hexagonal Laves phase HfAl2 by PBE => cell volume V 208.2 Å³, number of atoms in the cell 12
Li2CdSiS2Te2 (C2, No. 5) by HSE06 => cell volume V 399.2 Å³, number of atoms in the cell 16
Sn3Si2GeSe12 (P1, No. 1) by PBE => cell volume V (Z = 1) 549.3 Å³
CaMgPH (R-3m, No. 166) by PBEsol => cell volume V (hexagonal axes) 434.5 Å³, number of atoms in the cell 24
zirconium diselenide (ZrSe2) (Fd-3m, No. 227) by r2SCAN => cell volume V 1280 Å³, number of formula units Z 16
MoCo2 (P63/mmc, No. 194) by r2SCAN => cell volume V 140.2 Å³, number of formula units Z 4
KScZr2O6 (P4/mmm, No. 123) by r2SCAN => cell volume V (10 atoms) 134.9 Å³, volume per atom 13.49 Å³
CsZnMoF6 (Imma, No. 74) by PBE => cell volume V (Z = 4) 633.2 Å³
hafnium silicate (HfSiO4) (Cmmm, No. 65) by PBEsol => cell volume V (Z = 2) 121.2 Å³, volume per atom 10.10 Å³
HfTa2W2Cr (C2/m, No. 12) by PBE => cell volume V 208.3 Å³, number of formula units Z 2
NbPSe (P4/nmm, No. 129) by LDA => cell volume V 102.5 Å³, number of atoms in the cell 6, volume per atom 17.09 Å³
CsAuCuI3 (Ama2, No. 40) by WC => cell volume V (Z = 4) 812.6 Å³, volume per atom 33.86 Å³
LiMo4S8 (R3m, No. 160) by r2SCAN => cell volume V (hexagonal axes, Z = 3) 713.3 Å³
ScIn2AlN4 (R3m, No. 160) by r2SCAN => cell volume V (hexagonal axes) 270.4 Å³, number of formula units Z 3, volume per atom 11.27 Å³
L12 CrPt3 (Pm-3m) by PBEsol => cell volume V (4 atoms) 57.58 Å³, volume per atom 14.40 Å³
K3SbBr6 (Fm-3m) by PBEsol => cell volume V 1560 Å³, number of atoms in the cell 40